When Pd2AgCu2In (space group P-6m2) is calculated with PBEsol+DMFT, the electronic heat capacity coefficient γ is 4.722 mJ/(mol K²).
We ran PBEsol+DMFT on PdZrMoSe6 (space group P3m1) and found that its electronic heat capacity coefficient γ is 3.969 mJ/(mol K²).
We ran PBEsol+DMFT on cubic Fe1 Mn1 Mo1 Zn1 (space group F4̄3m) (-4.5% biaxial strain in the (001) plane) and found that its electronic heat capacity coefficient γ is 25.804 mJ/(mol K²).
We ran PBEsol+DMFT on cubic As1 Pd1 S1 (space group P2₁3) and found that its electronic heat capacity coefficient γ is 3.492 mJ/(mol K²).